DFT results

crystal, symmetry, system, theory, remark, result
orthorhombic La₂Se₃O₉, Pnma, "native O interstitial, at the allowed chemical potentials that minimize its formation energy", r2SCAN with HSE06 band edges, further charges may be stable, "formation energy (charge 0, Fermi level at VBM) 0.99 eV; formation energy (charge -2, Fermi level at VBM) 6.46 eV"
Ba2Ta2O7, Cmcm, -, "r2SCAN (on a learned potential's structures, which DFT didn't relax again where its forces were small, with any size correction from that potential's own relaxations)", -, diffusion barrier of interstitial copper along the most favourable path 0.184 eV
orthorhombic Cs₂Se, Fdd2, -, r2SCAN+rVV10, -, Bader partial charge averaged over Cs sites 0.74 e; Bader partial charge averaged over Se sites -1.47 e
monoclinic AlSe₂H, Pm, -, r2SCAN+rVV10, -, energy above the convex hull 12 meV/atom; cohesive energy 3.49 eV atom⁻¹; density ρ 3.52 g/cm³
orthorhombic Ni₂Cr, Fmmm, -, LDA, -, net magnetic moment μ 0.00 μB/atom
rhombohedral Cu₄KSb₂, R3̄m, -, r2SCAN, -, "abs. cross section per particle volume (small sphere in water, 400–700 nm) 15 μm²/μm³; abs. cross section per particle volume (small sphere in water, 700–1350 nm) 9.1 μm²/μm³"
orthorhombic KBa₄B₃O₉, Ama2, -, r2SCAN, -, electron effective mass along a 0.54 m0; conduction-band effective mass along b 0.55 m0; electron effective mass along the c axis 0.72 m0
monoclinic Sr₃B₂S₆, C2/c, H in an interstitial position, DD-RSH-CAM, -, transition level (+/−) above Ev 2.04 eV; transition level (+/−) below Ec 2.19 eV
tetragonal Pt₅W, P4/mmm, -, PBEsol, -, density of states within about 0.2 eV of the Fermi energy 1.200 states/eV per atom
"CoGa (110) contact to K₂O (110), lattice match 3", -, -, r2SCAN+rVV10 with HSE06 band edges, this method failed a lab check: a barrier's change between two metals on one substrate, φBn 1.65 eV; φBp 1.57 eV
orthorhombic MoUC₂, Pnma, -, r2SCAN, -, (ρλ)_max (worst transport axis) 47.4 ×10⁻¹⁶ Ω m²
triclinic C₆H₈O₄, P1̄, -, r2SCAN+rVV10 shifted to the HSE06 gap, -, "refractive index at 589 nm in a direction 37° from the a axis 1.47; RI at 589 nm (25° from the c axis) 1.68; n (λ = 589 nm, E at 34° to b) 1.85"
monoclinic GaNaCs₂I₄, P2/m, -, PBEsol, -, lowest zone-center optical phonon frequency (negative if imaginary) 22.13 cm⁻¹; mean electronic dielectric constant ε∞ 3.859; orientationally averaged refractive index in the long-wavelength limit 1.964
orthorhombic SnGaAg₂Te₄, Fmm2, -, r2SCAN+rVV10, -, reflectivity at 450 nm 30 %; reflectivity at 550 nm 27 %; reflectivity at 633 nm 25 %; reflectivity at 650 nm 25 %
rhombohedral SnMnF₆, R3̄, -, r2SCAN+U, -, gravimetric heat capacity at constant volume (298 K) 0.584 kJ/(kg K)
tetragonal Pt₉Y₂Sb, P4/mmm, -, r2SCAN, -, free-carrier plasma energy without interband screening 3.06 eV; lowest unscreened intraband plasma energy over electric-field directions 2.93 eV; lowest-energy plasmon 13.03 eV; solar-weighted absorptance of an optically thick sample 44 %; VLT (10 nm film) 15 %; bandwidth of hyperbolic dispersion 0.00 eV